With r2SCAN meta-GGA, we obtain for Mg2Ni3Ga in P6_3/mmc a reflectance (450 nm) of 45 %, a reflectance (550 nm) of 58 %, a reflectance (633 nm) of 64 % and a reflectance (650 nm) of 65 %.
Calculations on LaCoAsN in P4/nmm with r2SCAN meta-GGA yield a reflectance (450 nm) of 36 %, a reflectance (550 nm) of 35 %, a reflectance (633 nm) of 31 % and a reflectance (650 nm) of 30 %.
With r2SCAN meta-GGA, we obtain for LaIr2SnP in P4/nmm a reflectance (450 nm) of 43 %, a reflectance (550 nm) of 50 %, a reflectance (633 nm) of 46 % and a reflectance (650 nm) of 46 %.
With r2SCAN meta-GGA, we obtain for Ta5Pt3 in Cmmm a reflectance (450 nm) of 52 %, a reflectance (550 nm) of 60 %, a reflectance (633 nm) of 61 % and a reflectance (650 nm) of 62 %.
With r2SCAN meta-GGA, we obtain for La3Ru2Pd2Ge4 in Immm a reflectance (450 nm) of 40 %, a reflectance (550 nm) of 44 %, a reflectance (633 nm) of 42 % and a reflectance (650 nm) of 42 %.
Calculations on Y2Au2Ga3 in C2/m with r2SCAN meta-GGA yield a reflectance (450 nm) of 52 %, a reflectance (550 nm) of 56 %, a reflectance (633 nm) of 56 % and a reflectance (650 nm) of 56 %.
Calculations on Nb2PtAu2 in Immm with r2SCAN meta-GGA yield a reflectance (450 nm) of 52 %, a reflectance (550 nm) of 54 %, a reflectance (633 nm) of 56 % and a reflectance (650 nm) of 56 %.
With r2SCAN meta-GGA, we obtain for V6W5Mo in Immm a reflectance (450 nm) of 56 %, a reflectance (550 nm) of 56 %, a reflectance (633 nm) of 57 % and a reflectance (650 nm) of 56 %.
Calculations on ScNiRhCu in Pmmm with r2SCAN meta-GGA yield a reflectance (450 nm) of 62 %, a reflectance (550 nm) of 61 %, a reflectance (633 nm) of 57 % and a reflectance (650 nm) of 57 %.
With r2SCAN meta-GGA, we obtain for V2MnNiIr2Al2 in P-4m2 a reflectance (450 nm) of 49 %, a reflectance (550 nm) of 50 %, a reflectance (633 nm) of 50 % and a reflectance (650 nm) of 51 %.
With r2SCAN meta-GGA, we obtain for Ca3Ta3NbN8 in R-3m a reflectance (450 nm) of 31 %, a reflectance (550 nm) of 28 %, a reflectance (633 nm) of 18 % and a reflectance (650 nm) of 17 %.
Calculations on CaPt2Au10 in Fmmm with r2SCAN meta-GGA yield a reflectance (450 nm) of 51 %, a reflectance (550 nm) of 57 %, a reflectance (633 nm) of 60 % and a reflectance (650 nm) of 61 %.
With r2SCAN meta-GGA, we obtain for YInGaSn in Pmmm a reflectance (450 nm) of 68 %, a reflectance (550 nm) of 70 %, a reflectance (633 nm) of 69 % and a reflectance (650 nm) of 69 %.
With r2SCAN meta-GGA, we obtain for MgPt2 in Pnma a reflectance (450 nm) of 58 %, a reflectance (550 nm) of 63 %, a reflectance (633 nm) of 67 % and a reflectance (650 nm) of 67 %.
With r2SCAN meta-GGA, we obtain for Nb2RhZn in Pmmm a reflectance (450 nm) of 53 %, a reflectance (550 nm) of 58 %, a reflectance (633 nm) of 62 % and a reflectance (650 nm) of 62 %.
Calculations on PtAgZn2 in Fm-3m with r2SCAN meta-GGA yield a reflectance (450 nm) of 47 %, a reflectance (550 nm) of 83 %, a reflectance (633 nm) of 91 % and a reflectance (650 nm) of 92 %.
Calculations on CaCo2P2 in P-3m1 with r2SCAN meta-GGA yield a reflectance (450 nm) of 50 %, a reflectance (550 nm) of 58 %, a reflectance (633 nm) of 55 % and a reflectance (650 nm) of 56 %.
Calculations on MgHf4Te8 in R-3m with r2SCAN+rVV10 yield a reflectance (450 nm) of 23 %, a reflectance (550 nm) of 31 %, a reflectance (633 nm) of 43 % and a reflectance (650 nm) of 45 %.
With r2SCAN meta-GGA, we obtain for Pd5Ag5Au2 in C2/m a reflectance (450 nm) of 52 %, a reflectance (550 nm) of 57 %, a reflectance (633 nm) of 60 % and a reflectance (650 nm) of 61 %.
Calculations on NbSe5 in Cmcm with r2SCAN+rVV10 yield a reflectance (450 nm) of 30 %, a reflectance (550 nm) of 37 %, a reflectance (633 nm) of 42 % and a reflectance (650 nm) of 44 %.
With r2SCAN meta-GGA, we obtain for HfAu6In in C2/m a reflectance (450 nm) of 59 %, a reflectance (550 nm) of 65 %, a reflectance (633 nm) of 68 % and a reflectance (650 nm) of 69 %.
Calculations on SrCu5As2 in Immm with r2SCAN meta-GGA yield a reflectance (450 nm) of 40 %, a reflectance (550 nm) of 36 %, a reflectance (633 nm) of 30 % and a reflectance (650 nm) of 31 %.
With r2SCAN meta-GGA, we obtain for Ca3Ge3Si in C2/m a reflectance (450 nm) of 45 %, a reflectance (550 nm) of 43 %, a reflectance (633 nm) of 43 % and a reflectance (650 nm) of 44 %.
With r2SCAN meta-GGA, we obtain for CaZn3Al in I4mm a reflectance (450 nm) of 50 %, a reflectance (550 nm) of 65 %, a reflectance (633 nm) of 64 % and a reflectance (650 nm) of 67 %.
With r2SCAN meta-GGA, we obtain for La3AuGa3Ge2 in P-62m a reflectance (450 nm) of 57 %, a reflectance (550 nm) of 60 %, a reflectance (633 nm) of 58 % and a reflectance (650 nm) of 58 %.
Calculations on La4YS4 in I4/m with r2SCAN+rVV10 yield a reflectance (450 nm) of 28 %, a reflectance (550 nm) of 35 %, a reflectance (633 nm) of 53 % and a reflectance (650 nm) of 57 %.
Calculations on Pt2AuZn in P4/mmm with r2SCAN meta-GGA yield a reflectance (450 nm) of 55 %, a reflectance (550 nm) of 60 %, a reflectance (633 nm) of 57 % and a reflectance (650 nm) of 57 %.
Calculations on YZn3 in Cmcm with r2SCAN meta-GGA yield a reflectance (450 nm) of 54 %, a reflectance (550 nm) of 62 %, a reflectance (633 nm) of 66 % and a reflectance (650 nm) of 67 %.
Calculations on Pd6In2H in Fm-3m with r2SCAN meta-GGA yield a reflectance (450 nm) of 59 %, a reflectance (550 nm) of 67 %, a reflectance (633 nm) of 69 % and a reflectance (650 nm) of 69 %.
With r2SCAN meta-GGA, we obtain for Nb4ZnC2As in P-6m2 a reflectance (450 nm) of 48 %, a reflectance (550 nm) of 49 %, a reflectance (633 nm) of 53 % and a reflectance (650 nm) of 54 %.
Calculations on Ca2Au4Zn5 in Fmmm with r2SCAN meta-GGA yield a reflectance (450 nm) of 59 %, a reflectance (550 nm) of 60 %, a reflectance (633 nm) of 62 % and a reflectance (650 nm) of 63 %.
With r2SCAN meta-GGA, we obtain for CoRhP in P4/nmm a reflectance (450 nm) of 47 %, a reflectance (550 nm) of 49 %, a reflectance (633 nm) of 48 % and a reflectance (650 nm) of 47 %.